When Zn₄V₂O₉ in P2₁, monoclinic is calculated with Meep, on r2SCAN+U with the gap of HSE06, the wire-grid extinction ratio at 365 nm is 0.0 dB and the wire-grid transmittance at 365 nm is 96 %.